Simulation summary

MAX-phase Hf2AlC, compare: mixture by BEEF-vdW against the same mixture relaxed again -> energy in BEEF-vdW above the mixture of its competing phases 15 meV per atom